Compound; Space group; Case; Method; Exfoliation energy per unit area (HSE06+TS-vdW) [meV/Å²]
GeSeS; C2/c; scheme: MBD-FI, parts: layers; HSE06+TS (on r2SCAN+D4's structures); 14.0